hexagonal molybdenum oxide (MoO3) [P6_3/m, No. 176] was studied in r2SCAN, where its d_NN(Mo–O) equals 1.67 angstrom.

Fe5Pd [Cmmm] was studied in r2SCAN, where its Fe–Fe nearest-neighbor distance equals 2.43 angstrom and its d_NN(Fe–Pd) equals 2.54 angstrom.

Within r2SCAN+rVV10, rhombohedral barium tantalum sulfide (Ba3Ta2S8) [R-3m, No. 166] is found to have a d_NN(Ta–S) of 2.26 angstrom and a d_NN(Ba–S) of 3.03 angstrom.

tetragonal rubidium lithium sulfide (RbLiS) [P4/nmm, No. 129] was studied in r2SCAN, where its d_NN(Li–S) equals 2.55 angstrom and its d_NN(Rb–Li) equals 3.32 angstrom.

PtCrO4 [I41md] was studied in r2SCAN, where its d_NN(Cr–O) equals 1.91 angstrom and its d_NN(Pt–O) equals 1.96 angstrom.

Within r2SCAN, orthorhombic hafnium zirconium germanide (Hf2ZrGe) [Cmcm, No. 63] is found to have a d_NN(Hf–Ge) of 2.74 angstrom and a d_NN(Zr–Ge) of 2.85 angstrom.

Within r2SCAN, triple perovskite Ba3NaO9Os2 is found to have a d_NN(Os–O) of 1.87 angstrom, a d_NN(Na–O) of 2.25 angstrom and a d_NN(Ba–O) of 2.92 angstrom.

hexagonal HfMn6GaSn5 intermetallic [P-6m2, No. 187] was studied in r2SCAN, where its d_NN(Mn–Ga) equals 2.65 angstrom, its d_NN(Mn–Sn) equals 2.69 angstrom and its d_NN(Hf–Sn) equals 2.96 angstrom.

Within r2SCAN+U, yaroshevskite (Cl2Cu9O18V4) is found to have a d_NN(V–O) of 1.65 angstrom, a d_NN(Cu–O) of 1.88 angstrom and a d_NN(Cu–Cl) of 2.54 angstrom.

triclinic C20H22F4I2N4O2 [P-1, No. 2] was studied in r2SCAN+rVV10, where its d_NN(C–I) equals 2.19 angstrom.

Within r2SCAN, trigonal barium tantalum oxide (Ba4Ta2O9) [P-3c1, No. 165] is found to have a d_NN(Ta–O) of 1.92 angstrom and a d_NN(Ba–O) of 2.52 angstrom.

Within r2SCAN+rVV10, triclinic CF3InO3S [P-1, No. 2] is found to have a d_NN(C–F) of 1.33 angstrom, a d_NN(S–O) of 1.45 angstrom and a d_NN(In–O) of 2.54 angstrom.